Calculated properties

Crystal	Symmetry	Case	Method	Remark	Result
beta-SeO2	Pmc21	+1.6% biaxial strain in the (001) plane	HSE06+D3(BJ)	-	lowest optical phonon frequency at Γ (imaginary shown as negative) 36.76 cm^-1
Ba4S3O	C2/m	on the lattice of Ra4S3O	PBEsol	without LO-TO splitting	maximum zone-center phonon frequency (no LO-TO splitting) 252 cm^-1
AuGeSm	P63mc, hexagonal	-	r2SCAN	metallic, and in good metals electrons carry most of the heat	bulk/shear modulus ratio 2.12; longitudinal speed of sound 3.81 km s⁻¹; transverse elastic wave velocity v_t 2.05 km s⁻¹; mean sound velocity v_m 2.29 km s⁻¹; T_D 244 K; lower limit of lattice thermal conductivity 0.56 W/m·K
C15H12Cl2N2	P-1, triclinic	-	r2SCAN+rVV10	-	heat of formation -0.02 eV/atom